Computed values

formula  symmetry  method  result
hexagonal AlMoTi  P6_3/mmc  r²SCAN  unit cell volume (Z = 2) 93.30 Å³
hexagonal Ga3Ti10Sb3  P-62m  r2SCAN+rVV10  volume of the conventional unit cell 278.1 Å³; number of formula units Z 1; volume per atom 17.38 Å³
orthorhombic perovskite PbSrO3  -  revPBE  unit-cell volume 314.4 Å³; number of formula units Z 4; volume per atom 15.72 Å³
cubic Ta3AlN4  Pm-3m  r²SCAN  cell volume (Z = 1) 82.64 Å³